Simulation summary

compound & theory & remark & RI at 1550 nm \\
\hline
amorphous Te$_{58}$In$_{18}$Se$_{18}$As$_6$ & r²SCAN with HSE06's shift & a learned potential made the glass & 4.143 \\
amorphous Sb19Ge14Se47Te20 & r²SCAN with HSE06's shift & a learned potential made the glass & 3.199 \\
amorphous Ge$_{33}$Te$_{27}$Sb$_{25}$S$_{15}$ & r²SCAN with HSE06's shift & a learned potential made the glass & 4.786 \\
amorphous Se$_{49}$Ge$_{28}$S$_{23}$ & r²SCAN with HSE06's shift & a learned potential made the glass & 2.290 \\